At the PBEsol level, In2Te5 (I4/m) shows a cell volume (14 atoms) of 465.0 Å³. According to r2SCAN, Mg2HgBeTe4 (P3m1) has a cell volume (8 atoms) of 251.5 Å³ and a volume per atom of 31.43 Å³. At the PBEsol level, Sn2HfSiO8 (C2/m, no. 12) shows a cell volume of 265.1 Å³ and a number of atoms in the cell of 24. According to r2SCAN, AuI (P42/ncm) has a cell volume (8 atoms) of 276.7 Å³. At the SevenNet-0 (machine-learned potential) level, In (I4/mmm) (remark: doubtful) shows a cell volume of 55.32 Å³ and a number of atoms in the cell of 2. According to AM05, wurtzite zinc sulfide (P63mc, no. 186) has a cell volume of 77.62 Å³ and a number of formula units Z of 2. At the r2SCAN+rVV10 level, Cs2PdCl5 (cesium palladium chloride) (P4/mmm, no. 123) shows a cell volume (Z = 1) of 255.0 Å³. According to r2SCAN, V2Cr2C3 (vanadium chromium carbide) (C2/m, no. 12) has a cell volume (14 atoms) of 137.5 Å³. According to OFR2, intermetallic RuPb2 (I4/mcm, no. 140) has a cell volume of 256.5 Å³, a number of atoms in the cell of 12 and a volume per atom of 21.38 Å³. According to PBE, Cr2SeTe (P3m1, no. 156) (remark: not the ground state) has a cell volume of 79.70 Å³ and a number of formula units Z of 1. According to r2SCAN, BaPdSnSe4 (barium palladium tin selenide) (I4/mcm, no. 140) has a cell volume of 823.8 Å³ and a number of formula units Z of 4. According to r2SCAN, ScIr2O6 (P42/mnm) has a cell volume (18 atoms) of 199.3 Å³ and a volume per atom of 11.07 Å³. According to PBEsol, intermetallic NiAgZn4 (C2/m, no. 12) has a cell volume (Z = 2) of 161.9 Å³. According to r2SCAN, Ba2CaRuSb3 (barium calcium ruthenium antimonide) (P3m1, no. 156) has a cell volume (Z = 11) of 2733 Å³. According to r2SCAN+U+rVV10, FeWCl6 (iron tungsten chloride) (P1, no. 1) has a cell volume (Z = 1) of 194.6 Å³. At the SevenNet-0 (machine-learned potential) level, zinc-blende InSb (F-43m) shows a cell volume (Z = 4) of 292.1 Å³. According to PBEsol, LaIr2B2N (I4/mmm, no. 139) has a cell volume of 150.9 Å³, a number of formula units Z of 2 and a volume per atom of 12.57 Å³. According to PBEsol+D3, CaSe2 (calcium selenide) (I4/mmm, no. 139) has a cell volume (Z = 2) of 144.4 Å³. According to r2SCAN, LaAsO4 (I41/amd) has a cell volume (Z = 4) of 359.7 Å³. According to MACE-MPA-0+D3(BJ) (machine-learned potential), Cd4Mg2SeS5 (P3m1, no. 156) has a cell volume (Z = 1) of 298.2 Å³. According to MACE-MPA-0 (machine-learned potential), FeMnSSe (R3m, no. 160) has a cell volume (hexagonal axes, Z = 3) of 209.6 Å³. At the r2SCAN level, Lu4Pt3Si (lutetium platinum silicide) (Pmn21, no. 31) shows a cell volume of 332.6 Å³ and a number of formula units Z of 2. At the PBEsol level, NbRuN2Br2 (P-6m2) shows a cell volume of 102.4 Å³, a number of atoms in the cell of 6 and a volume per atom of 17.06 Å³. At the PBEsol level, ordered FeTe0.5Se0.5 (R-3m, no. 166) (remark: doubtful) shows a cell volume (hexagonal axes, 12 atoms) of 188.4 Å³.